## Al3CoRh2 (101) surface in P4/mmm, #123, slab thickness = 11.1 Å
LDA (VWN) results
remark: doubtful: it includes the strain energy of another functional's geometry
surface formation energy: 2.83 J m⁻²

## BiHgAs (11-20) surface in P3m1, #156
r2SCAN+rVV10 results
surface formation energy: 0.48 J m⁻²

## Pt5P5HS5Cl2 (510) surface in Cc, #9
r²SCAN results
surface formation energy: 0.82 J m⁻²

## Be3Li4B3 (321) surface in Im-3m, #229
r²SCAN results
surface formation energy: 0.62 J m⁻²